Simulation summary

At the Boltzmann equation in r2SCAN+U level, triclinic GeVO₅P (P-1, No. 2) shows an off-diagonal share of the phonon thermal conductivity at room temperature in an r2SCAN+U BTE calculation of 8.61 % and a mode-averaged phonon linewidth normalized by frequency at room temperature in r2SCAN with a Hubbard U correction of 2.3 %.

At the r²SCAN level, the (20-1) surface of FeV2S4 (C2/m) (ending in S over VS) shows a S surface-atom displacement along the outward normal, referenced to the slab center of 0.09 Å.

At the r²SCAN level, rhombohedral RbZn₂BO₃Br₂ (R32, No. 155) shows a highest polar longitudinal optical phonon frequency of 1310 1/cm.

According to vdW-DF, tetragonal GaKSe₂ (I4/mcm, No. 140) (at the lattice parameters of KGaPo₂) has a theoretical electronic band gap of 1.5 eV.

At the r2SCAN+rVV10 level, Ba2ScAlS5 (Cmc21) shows an EFG tensor eigenvalue Vzz for Sc of 1.45 ×10²¹ V/m², a quadrupole asymmetry parameter for scandium of 0.50, a size of the Sc NMR quadrupolar coupling CQ of 7.69 MHz, a highest NQR transition frequency for Sc of 1.60 MHz, an EFG tensor eigenvalue Vzz for Al of -1.53 ×10²¹ V/m² and a quadrupole asymmetry parameter for aluminum of 0.69.

At the r²SCAN level, cubic Zn₈TeSe₇ (F-43m, No. 216) shows a density ρ of 5.33 g/cc, a formation energy with respect to competing phases of 13 meV atom⁻¹ and a cohesive energy Ec of 2.79 eV atom⁻¹.

In the lab, LiFe(SO4)F (triclinic, P-1) shows a density of 3.23 g/cm³. According to r2SCAN+U, monoclinic lithium iron fluorosulphate (C2/m, No. 12) has a density ρ of 3.29 g/cc and a formation energy with respect to competing phases of 28 meV atom⁻¹.

At the PET-MAD-S 1.6+D3(BJ) (machine-learned potential) level, monoclinic C₁₀H₄Br₄N₂ (Cc, No. 9) (under 6 GPa) shows a lowest optical phonon frequency at Γ (imaginary shown as negative) of 57.14 1/cm.

According to r²SCAN, orthorhombic Hf₂FeSrN₄ (Cmcm, No. 63) has a Bader partial charge averaged over Sr sites of 1.46 e, a Bader partial charge averaged over Fe sites of 1.06 e, a Bader partial charge averaged over Hf sites of 2.30 e and a Bader partial charge averaged over N sites of -1.78 e.

According to r²SCAN, monoclinic NbTaMg₄N₆ (C2, No. 5) (remark: without LO-TO splitting) has a maximum zone-center phonon frequency (no LO-TO splitting) of 807 1/cm.

At the r²SCAN level, Mg3Pd2In2 (R-3m) shows a G of 27.7 GPa, a Young's modulus of 74.2 GPa, a lateral contraction ratio ν of 0.34, a density ρ of 6.38 g/cc, a bulk modulus of 71.9 GPa and a universal anisotropy factor AU of 0.86.

At the r²SCAN level, trigonal CaGeWO₆ (P-31c, No. 163) (for T = 600 K) shows a single-grain lattice thermal conductivity κl (a axis, 100 nm grain) of 2.6 W/(m·K), a b-axis κph within one 100 nm crystallite of 2.6 W/(m·K) and a κL along c in a single 100 nm grain of 1.4 W/(m·K).

At the r2SCAN0 level, trigonal Cd₄Mg₂S₃Se₃ (P3m1, No. 156) shows a theoretical minimum direct energy gap of 2.985 eV.

According to r2SCAN with HSE06 band edges, W3Tc on amorphous SiO2 (remark: a learned potential made the glass; doubtful) has a p-SBH of 4.934 eV.

According to r2SCAN+rVV10, triclinic FeSrN₂ (P-1, No. 2) has an elongation of the crystal's equilibrium form of 1.1, a Wulff shape flatness of 1.08, a proportion of the equilibrium particle surface occupied by the dominant facet type of 21 %, an average surface energy of the equilibrium crystal shape of 1.05 J/m², an E_f of a 5 nm nanoparticle of -0.500 eV atom⁻¹ and an equilibrium crystal shape (ECS) sphericity Ψ of 0.93.

According to r2SCAN+rVV10, monoclinic TmLuO₄ (P2₁/m, No. 11) has a density ρ of 9.34 g/cc and a formation energy with respect to competing phases of 2 meV atom⁻¹.

According to r2SCAN+U, tetragonal FeCuEuRaO₅ (P4mm, No. 99) has an atomic volume of 13 Å^3/atom.

At the r2SCAN+rVV10 level, a (001)-oriented orthorhombic plutonium diantimonide surface (Cmce, No. 64) (Sb-terminated, with Pu beneath) shows a Sb surface-atom displacement along the outward normal, referenced to the slab center of -0.10 Å.

According to HSE, full-Heusler SnCo₂Sc (remark: doubtful) has a lowest optical phonon frequency at Γ (imaginary shown as negative) of 152.8 1/cm.

According to r²SCAN, tetragonal TaO₅As (P4/n, No. 85) has a per-axis rms displacement of Ta atoms from equilibrium at 298 K of 0.060 Å, a per-axis rms displacement of As atoms from equilibrium at 298 K of 0.067 Å and a per-axis rms displacement of O atoms from equilibrium at 298 K of 0.090 Å.

According to r²SCAN, tetragonal Al₅Rh₄V (P4/mmm, No. 123) has a D(EF) of 0.32 per eV per atom.

According to r²SCAN, monoclinic Ga₂Pt₈Nb (C2/m, No. 12) has a C_abs/V of a small sphere in water (400–700 nm) of 9.9 μm²/μm³ and a C_abs/V of a small sphere in water (700–1350 nm) of 3.8 μm²/μm³.

At the r2SCAN+rVV10 level, non-crystalline ZnGaSiOx (Zn:Ga:Si = 70:15:15) (remark: a learned potential made the glass) shows a density ρ of 4.847 g/cc, a Young's modulus of 84.058 GPa, an average number of nearest neighbors per cation of 4.124, an average bond length of 1.908 Å and an energy of formation ΔEf of -1.914 eV atom⁻¹.

At the r²SCAN level, CdMgSTe (Pmm2) shows a lowest optical phonon frequency at Γ (imaginary shown as negative) of 54.75 1/cm.